DFT results

[r²SCAN+rVV10] monoclinic C6H5N3O in P21/c, no. 14: nearest neighbours (H–N) = 1.04 Å, nearest neighbours (C–H) = 1.08 Å, nearest neighbours (C–O) = 1.25 Å, nearest neighbours (C–N) = 1.30 Å
[r2SCAN] rhombohedral Fr3(B12H12)At in R-3m, no. 166: nearest neighbours (B–H) = 1.20 Å, nearest neighbours (Fr–H) = 3.29 Å, nearest neighbours (Fr–At) = 3.78 Å
[r²SCAN+rVV10] trigonal CoSeCl in P3m1, no. 156: nearest neighbours (Co–Se) = 2.31 Å, nearest neighbours (Co–Cl) = 2.36 Å
[r2SCAN] monoclinic Ba4Cu2O7 in P21/c, no. 14: nearest neighbours (Cu–O) = 1.81 Å, nearest neighbours (Ba–O) = 2.65 Å
[r2SCAN] ScTa2Ga4 in I4/mmm: nearest neighbours (Ga–Ga) = 2.62 Å, nearest neighbours (Ta–Ta) = 2.75 Å, nearest neighbours (Sc–Ga) = 2.81 Å
[r2SCAN] hexagonal Y3IrPt2Zn3 in P-62m, no. 189: nearest neighbours (Ir–Zn) = 2.62 Å, nearest neighbours (Pt–Zn) = 2.78 Å, nearest neighbours (Y–Ir) = 2.88 Å
[r2SCAN] rhombohedral BaPtAuIn in R3m, no. 160: nearest neighbours (Pt–In) = 2.73 Å, nearest neighbours (Au–In) = 2.83 Å, nearest neighbours (Ba–Pt) = 3.30 Å
[r2SCAN] LaCuAs2 in Fmm2: nearest neighbours (Cu–As) = 2.49 Å, nearest neighbours (As–As) = 2.51 Å, nearest neighbours (La–As) = 3.09 Å
[r2SCAN] monoclinic SrMg3In9 in C2/m, no. 12: nearest neighbours (Mg–In) = 3.00 Å, nearest neighbours (In–In) = 3.10 Å, nearest neighbours (Sr–In) = 3.64 Å
[r²SCAN+U] orthorhombic CsScVF6 in Imma, no. 74: nearest neighbours (Sc–F) = 2.00 Å, nearest neighbours (V–F) = 2.06 Å, nearest neighbours (Cs–F) = 3.02 Å
[r2SCAN] monoclinic CaCuPtO4 in C2/c, no. 15: nearest neighbours (Cu–O) = 1.93 Å, nearest neighbours (Pt–O) = 2.01 Å, nearest neighbours (Ca–O) = 2.24 Å
[r2SCAN] monoclinic BiCuTeO6 in Pc, no. 7: nearest neighbours (Te–O) = 1.91 Å, nearest neighbours (Cu–O) = 1.95 Å, nearest neighbours (Bi–O) = 2.17 Å
[r²SCAN+rVV10] rhombohedral PuH2Br in R-3m, no. 166: nearest neighbours (Pu–H) = 2.23 Å, nearest neighbours (H–Br) = 2.96 Å
[r2SCAN] monoclinic Ba2Pt5Si4 in C2/m, no. 12: nearest neighbours (Pt–Si) = 2.35 Å, nearest neighbours (Ba–Si) = 3.27 Å
[r2SCAN] orthorhombic Sr3In2GeSi in Imm2, no. 44: nearest neighbours (In–Si) = 2.66 Å, nearest neighbours (In–Ge) = 2.70 Å, nearest neighbours (Sr–Ge) = 3.30 Å, nearest neighbours (Sr–Si) = 3.34 Å, nearest neighbours (Sr–In) = 3.37 Å
[r2SCAN] orthorhombic LaBSe3 in Pna21, no. 33: nearest neighbours (B–Se) = 1.94 Å, nearest neighbours (La–Se) = 3.05 Å
[r2SCAN] trigonal ScRu3Ga2 in P-3m1, no. 164: nearest neighbours (Ru–Ga) = 2.59 Å, nearest neighbours (Sc–Ru) = 2.62 Å
[r²SCAN+rVV10] C22H26N4O4 in P-1: nearest neighbours (H–O) = 1.04 Å, nearest neighbours (C–H) = 1.08 Å, nearest neighbours (C–O) = 1.22 Å, nearest neighbours (C–N) = 1.32 Å, nearest neighbours (C–C) = 1.37 Å
[r2SCAN] cubic CrMnIrAl in F-43m, no. 216: nearest neighbours (Cr–Al) = 2.61 Å, nearest neighbours (Cr–Mn) = 2.61 Å, nearest neighbours (Mn–Ir) = 2.61 Å
[r²SCAN+rVV10] Rb4MnS4 in P42/nmc: nearest neighbours (Mn–S) = 2.20 Å, nearest neighbours (Rb–S) = 3.35 Å
[r²SCAN+rVV10] PbBiO2F in P3m1: nearest neighbours (Bi–O) = 2.15 Å, nearest neighbours (Pb–O) = 2.39 Å, nearest neighbours (Bi–F) = 2.65 Å
[r²SCAN+rVV10] triclinic C24H26Cr in P-1, no. 2: nearest neighbours (C–H) = 1.08 Å, nearest neighbours (C–C) = 1.39 Å, nearest neighbours (Cr–C) = 2.23 Å
[r2SCAN] tetragonal Y5Ag4Au in P4/mmm, no. 123: nearest neighbours (Y–Au) = 3.10 Å, nearest neighbours (Y–Ag) = 3.13 Å
[r2SCAN] monoclinic Ni3Co2Te8 in C2/m, no. 12: nearest neighbours (Co–Te) = 2.54 Å, nearest neighbours (Ni–Te) = 2.55 Å
[r²SCAN+rVV10] K2YNpS4 in P2/m: nearest neighbours (Y–S) = 2.76 Å, nearest neighbours (Np–S) = 2.81 Å, nearest neighbours (K–S) = 3.16 Å
[r2SCAN] Y13Sc3 in Amm2: nearest neighbours (Sc–Sc) = 3.45 Å, nearest neighbours (Y–Sc) = 3.48 Å, nearest neighbours (Y–Y) = 3.48 Å
[r2SCAN] MnP-type PdSn: nearest neighbours (Pd–Sn) = 2.66 Å
[r2SCAN] hexagonal W2Co3Rh3 in P-6m2, no. 187: nearest neighbours (W–Co) = 2.61 Å, nearest neighbours (Rh–Rh) = 2.62 Å, nearest neighbours (W–Rh) = 2.64 Å
[r²SCAN+rVV10] Tl2Sc2NpS6 in C2/m: nearest neighbours (Sc–S) = 2.60 Å, nearest neighbours (Np–S) = 2.68 Å, nearest neighbours (Tl–S) = 3.16 Å
[r²SCAN+rVV10] monoclinic NaTl2InI4 in P2/m, no. 10: nearest neighbours (Na–I) = 3.27 Å, nearest neighbours (In–I) = 3.39 Å, nearest neighbours (Tl–I) = 3.43 Å
[r²SCAN+rVV10] trigonal K2ZrAs2S6 in P-3, no. 147: nearest neighbours (As–S) = 2.27 Å, nearest neighbours (Zr–S) = 2.58 Å, nearest neighbours (K–S) = 3.18 Å
[r²SCAN+U] triclinic ZnVO3 in P-1, no. 2: nearest neighbours (V–O) = 1.71 Å